We ran r2SCAN on Sc2GaSi2 [P4/mbm] and found that its mean interband ε2 from 800 to 2500 nm is 31.

When fcc scandium trihydride is calculated with r²SCAN+SOC (remark: The undoped crystal's own electrons and holes change the coefficient by 10 μV/K or more up to 10²¹ per cm³ at 300 K, up to 10²¹ at 600 K and up to 10²¹ at 900 K, and the second set's often at heavier doping and lower temperature too. Those values, of which some even have their sign reversed, hang on the overlap, and on giving electrons and holes the same relaxation time. r2SCAN can close a real gap. HSE06 gives these bands no gap), the undoped Seebeck coefficient with scattering by density of states (300 K) is 69 μV/K, the undoped Seebeck coefficient with scattering by density of states (600 K) is 127 μV/K and the undoped Seebeck coefficient with scattering by density of states (900 K) is 128 μV/K.

When tetragonal Nb₅Pd₄Pt [P4/mmm, no. 123] is calculated with r2SCAN, the absorption of a small sphere in water (400 to 700 nm) is 15 μm²/μm³ and the absorption of a small sphere in water (700 to 1350 nm) is 3.7 μm²/μm³.

When tetragonal O₅Pb₂Ti₂ [P4/mmm, no. 123] is calculated with SevenNet-l3i5 (machine-learned potential), the volume is 14.5 Å³ per atom.

We ran r2SCAN on orthorhombic Ba₂CuLa₄O₁₀Pt [Cmmm, no. 65] and found that its shear modulus is 53 GPa and its Young's modulus is 139 GPa.

When orthorhombic CaCdO₆Sn₂ [Imm2, no. 44] is calculated with r²SCAN+D3(BJ), the lowest optical phonon at the zone centre (negative if imaginary) is 61.38 cm⁻¹, the mean electronic relative permittivity is 4.206 and the long-wavelength refractive index (mean over directions) is 2.051.

We ran HSE06+SOC on holes in Mg4Te3Se [P-4m2] and found that its highest power factor over relaxation time (300 K) is 6.7 ×10¹⁰ W/(m K² s), its highest power factor over relaxation time (600 K) is 21 ×10¹⁰ W/(m K² s) and its highest power factor over relaxation time (900 K) is 38 ×10¹⁰ W/(m K² s).

When trigonal Co₃SbSi₅ [P3̄m1, no. 164] is calculated with r2SCAN, the volume is 14.3 Å³ per atom.